Bi4CaS7 (Cm, no. 8) by hybrid DFT (HSE06) -> theoretical lowest direct bandgap 1.71 eV, theoretical E_g (with SOC) 1.00 eV, theoretical direct band gap with SOC 1.05 eV
Ni5Pt2Co2Mn3 (Pm, no. 6), Au_{Pt} center (next to 4 Co, 4 Mn, 2 Ni and 2 Pt), 1 in 4 by DFT (PBEsol) -> DOS within ~0.4 eV of E_F 1.244 states/eV per atom, spin polarisation of the electronic states near the Fermi level 9.58 %, total magnetic moment per cell 29.33 μB, highest spin moment of any atom 3.126 μB
Sc6GeAs2S3 (C2/m) by DFT (r2SCAN) -> elastic stiffness C11 201 GPa, elastic stiffness C12 38.6 GPa, elastic stiffness C13 37.5 GPa, elastic stiffness C22 174 GPa, elastic stiffness C23 69.2 GPa, elastic stiffness C33 173 GPa
Cu2P7 (C2/m), holes by r2SCAN + SOC (remark: The undoped crystal's own electrons and holes change the coefficient by 10 μV/K or more up to 10¹⁸ per cm³ at 900 K, and the second set's often at heavier doping and lower temperature too. Those values hang on the gap, and on giving electrons and holes the same relaxation time. r2SCAN usually makes a gap too narrow) -> S at carrier concentration 1e+18 cm⁻³ and T = 300 K 420 μV K⁻¹, S at carrier concentration 1e+19 cm⁻³ and T = 300 K 230 μV K⁻¹, S at carrier concentration 1e+20 cm⁻³ and T = 300 K 83 μV K⁻¹, S at carrier concentration 1e+21 cm⁻³ and T = 300 K 32 μV K⁻¹
NbIrPd (Cmcm) by DFT (r2SCAN) -> E_form -0.5 eV per atom
ZrN (zirconium mononitride) (P-3m1, no. 164) by r2SCAN+rVV10 -> middle principal plasma frequency normalised by the highest 0.60, total solar absorptance of a smooth, flat surface 42 %, visible light transmission (VLT) at 10 nm film thickness 61 %, plasmonic quality factor −ε_1/ε_2 at 633 nm 0.39, reflectance (633 nm) 51 %, reflectance contrast between polarisations at 633 nm 55 points
IrRb2Br2Cl4 (I4/mmm, no. 139) by r2SCAN+rVV10 -> magnetization 0.047 T, spin polarization P at the Fermi energy -100 %
NiCoZr2 (P21/m, no. 11), at 12 GPa by EAM (force field) (remark: doubtful: it relaxed to a cell whose proportions differ from the given one's by over 8%; without LO-TO splitting) -> ω_max(Γ) 321 cm-1
SmTlS2 (R-3m, no. 166) by r2SCAN+rVV10 -> electron eff. mass (ab plane) 0.59 mₑ, effective mass of electrons along the crystallographic c axis 9.0 mₑ
film of cubic hafnium oxide (110) (distorted by relaxation) on fcc gold(110) by r2SCAN+rVV10 (remark: this method missed its lab check) -> film material's bulk static relative permittivity normal to the interface 31.9, optical permittivity ε_opt of the film material (bulk crystal, along the film normal) 4.93
PdBaS2 (Cmcm, no. 63) by r2SCAN + SOC (remark: The undoped crystal's own electrons and holes change the coefficient by 10 μV/K or more up to 10¹⁸ per cm³ at 300 K, up to 10¹⁹ at 600 K and up to 10²⁰ at 900 K, and the second set's often at heavier doping and lower temperature too. Those values, of which some even have their sign reversed, hang on the gap, and on giving electrons and holes the same relaxation time. r2SCAN usually makes a gap too narrow. HSE06 gives these bands a gap of 1.19 eV) -> c-axis electrical conductivity per relaxation time σ/τ of the undoped material at 300 K 0.012 ×10¹⁸ per Ω m s, c-axis electrical conductivity per relaxation time σ/τ of the undoped material at 600 K 0.72 ×10¹⁸ per Ω m s, c-axis electrical conductivity per relaxation time σ/τ of the undoped material at 900 K 3.7 ×10¹⁸ per Ω m s
SnRh2Ca2 (C2/c, no. 15) by DFT (r2SCAN) -> elastic stiffness C46 4.3 GPa
Bi2CdBa (I4/mmm, no. 139) by G0W0 from r2SCAN -> reduction in band dispersion at E_F by G₀W₀ corrections to r²SCAN -6 %, occupied quasiparticle bandwidth from one-shot GW on r2SCAN 4.92 eV, Z(E_F) from r2SCAN-based G0W0 0.703
Ca2Sr2SbAsO (I4mm, no. 107) by r2SCAN+rVV10 (remark: without LO-TO splitting) -> ω_max(Γ) 341 cm-1
PdNi2Ti2 (P4/mbm, no. 127) by DFT (r2SCAN) -> partial DOS of Ti 3d states at E_F per eV and Ti atom 0.67, partial DOS of Ni 3d states at E_F per eV and Ni atom 0.29, partial DOS of Pd 4d states at E_F per eV and Pd atom 0.24
Mn3NbTi2 (P4/mmm, no. 123) by DFT (r2SCAN) (remark: doubtful) -> lattice parameter along the a axis 3.031 angstrom, lattice parameter c 9.119 angstrom